{"formula": "Mn2P3", "sg": "#12", "xc": "DFT-r2SCAN", "shear modulus [GPa]": 99.8, "Young's modulus [GPa]": 208, "Poisson ratio": 0.04, "density [g/cm³]": 4.97, "hydrostatic bulk modulus [GPa]": 74.0, "universal anisotropy index": 0.57}
{"formula": "TiNi6Cu", "sg": "P4/mmm", "xc": "r²SCAN+SOC", "magnetic anisotropy constant [MJ/m³]": 0.12, "magnetic anisotropy energy [meV per magnetic atom]": 0.011, "magnetic anisotropy field [T]": 1.2, "magnetic hardness parameter": 1.55, "bound on the energy product [kJ/m³]": 13, "spin magnetisation [T]": 0.25}
{"formula": "Sr8Pd2Pt", "sg": "#12", "xc": "DFT-r2SCAN", "remark": "metallic, and in good metals electrons carry most of the heat", "bulk over shear modulus": 2.09, "longitudinal sound speed [km/s]": 3.03, "transverse sound speed [km/s]": 1.64, "mean sound speed [km/s]": 1.83, "Debye temperature [K]": 159, "minimum lattice thermal conductivity [W/(m K)]": 0.30}
{"formula": "NaMgSb", "sg": "#129", "xc": "r²SCAN+SOC", "undoped Seebeck coefficient (600 K) [μV/K]": -212, "undoped Seebeck coefficient (900 K) [μV/K]": -189}
{"formula": "Cs2PoCl2Br4", "sg": "#139", "case": "(101) facet, 18.8 Å thin film", "xc": "HISS+SOC", "surface electron affinity [eV]": 4.26}
{"formula": "Sr2Ni3AgSb4", "sg": "P-4m2", "xc": "DFT-r2SCAN", "states at the Fermi level per eV per atom of its element (Sr 4d)": 0.24, "states at the Fermi level per eV per atom of its element (Ni 3d)": 0.63, "states at the Fermi level per eV per atom of its element (Ag 4d)": 0.077, "states at the Fermi level per eV per atom of its element (Sb 5s)": 0.040, "states at the Fermi level per eV per atom of its element (Sb 5p)": 0.38}
{"formula": "NbCr3CN3", "sg": "#156", "xc": "DFT-PBEsol", "density of states within about 0.2 eV of the Fermi level [states/eV per atom]": 0.428}
{"formula": "B1 YAs", "xc": "the relaxation of a second structure type (r²SCAN)", "computed change of the functional's gap to the zinc-blende form [eV]": 1.91, "change of volume to the zinc-blende form [%]": 36.0}
{"formula": "U20Si16C3", "sg": "#191", "xc": "DFT-r2SCAN", "volume [Å³ per atom]": 20.0}
{"formula": "a-In0.5Hf0.26Zr0.24O1.75", "xc": "r²SCAN+rVV10", "remark": "a learned potential made the glass", "Cahill-Pohl minimum thermal conductivity at 300 K [W/(m K)]": 0.90, "Cahill-Pohl minimum thermal conductivity at high temperature [W/(m K)]": 1.0, "longitudinal speed of sound [km/s]": 4.87, "transverse speed of sound [km/s]": 2.50}
{"formula": "Cu3AlAs2", "sg": "Cm", "xc": "r²SCAN+rVV10", "energy above competing phases [meV/atom]": 34}
{"formula": "LiNbO3-type MgTiO3", "sg": "#161", "case": "[1-100] axis strained uniaxially by +2.25%", "xc": "rigid-ion Morse (force field)", "energy relative to the unstrained cell [meV/atom]": 4.227, "uniaxial stress, positive in tension [GPa]": 5.806}
{"formula": "TaNiIr", "sg": "#12", "xc": "DFT-r2SCAN", "electrons per atom (filled shells, Ta 5d)": 3.9, "band centre from the Fermi level (filled shells, Ta 5d) [eV]": -3.57, "electrons per atom (filled shells, Ni 3d)": 8.8, "band centre from the Fermi level (filled shells, Ni 3d) [eV]": -2.10, "electrons per atom (filled shells, Ir 5d)": 7.9, "band centre from the Fermi level (filled shells, Ir 5d) [eV]": -3.81}
{"formula": "V2WMo2", "sg": "#12", "xc": "DFT-r2SCAN", "width of hyperbolic range [eV]": 0.00, "mean interband ε2 from 800 to 2500 nm": 50}
{"formula": "Ti2NbC3", "sg": "#62", "xc": "DFT-r2SCAN", "shear modulus [GPa]": 210, "Young's modulus [GPa]": 505}
{"formula": "MnTi2GeO6", "sg": "#146", "xc": "r²SCAN+SOC", "magnetic anisotropy constant [MJ/m³]": 0.019, "magnetic anisotropy energy [meV per magnetic atom]": 0.014}